Q: What does r2SCAN give for Ta5Sb4 [I4/m, tetragonal]?
A: The shortest Ta–Sb bond length is 2.79 Å and the first-neighbor distance r(Ta–Ta) is 2.94 Å.

Task: estimate the r²SCAN+rVV10 result for Na3YSc2Te6 [C2/m, monoclinic].
Answer: shortest Sc–Te bond length 2.95 Å, shortest Y–Te bond length 3.06 Å and shortest Na–Te bond length 3.13 Å

Q: What does r2SCAN give for Y2Rh3PdGe4 [P-4m2]?
A: The shortest Rh–Ge bond length is 2.39 Å, the shortest Pd–Ge bond length is 2.51 Å and the shortest Y–Rh bond length is 3.17 Å.

Task: estimate the r2SCAN result for Pt4Cu4Au5 [I4/m, tetragonal].
Answer: shortest Cu–Au bond length 2.62 Å and shortest Pt–Cu bond length 2.73 Å

Q: What does r2SCAN give for Co4Ir3 [I4/mmm]?
A: The first-neighbor distance r(Co–Co) is 2.41 Å and the shortest Co–Ir bond length is 2.59 Å.

Q: What does r²SCAN+rVV10 give for titanyl fluoride (TiOF2) [C2221, orthorhombic]?
A: The shortest Ti–O bond length is 1.78 Å and the shortest Ti–F bond length is 1.89 Å.

Task: estimate the r²SCAN+rVV10 result for NaZn2GaBr6 [C2/c, monoclinic].
Answer: shortest Zn–Br bond length 2.36 Å, shortest Na–Br bond length 2.88 Å and shortest Ga–Br bond length 2.97 Å

Task: estimate the r²SCAN+rVV10 result for C4H6NiS6 [P21/c, monoclinic].
Answer: shortest C–H bond length 1.09 Å, first-neighbor distance r(C–C) 1.49 Å, shortest C–S bond length 1.67 Å, first-neighbor distance r(S–S) 2.04 Å and shortest Ni–S bond length 2.14 Å

Q: What does r2SCAN give for Ho3Ni6Al2 [Im-3m, cubic]?
A: The shortest Ni–Al bond length is 2.44 Å and the shortest Ho–Ni bond length is 2.75 Å.

Task: estimate the r²SCAN+rVV10 result for C12H17NO3 [P-1].
Answer: shortest H–N bond length 1.01 Å, shortest C–H bond length 1.09 Å, shortest C–O bond length 1.21 Å and first-neighbor distance r(C–C) 1.50 Å

Q: What does r2SCAN give for ScNb5C3 [C2/m]?
A: The shortest Nb–C bond length is 2.16 Å and the shortest Sc–C bond length is 2.21 Å.

Task: estimate the r2SCAN result for CoIr2Ga3 [P4/mmm, tetragonal].
Answer: shortest Co–Ga bond length 2.50 Å and shortest Ir–Ga bond length 2.61 Å